- SrSb6S8I4 (P-1): r2SCAN+rVV10 energy above the hull (EAH) 4 meV per atom, cohesive energy 3.18 eV per atom, ρ 4.55 g cm⁻³, energy of formation including the spin-orbit interaction -0.581 eV per atom
- AgGeTe3 (Cc): r2SCAN+rVV10 energy above the hull (EAH) 3 meV per atom, cohesive energy 3.00 eV per atom, ρ 6.07 g cm⁻³, energy of formation including the spin-orbit interaction -0.046 eV per atom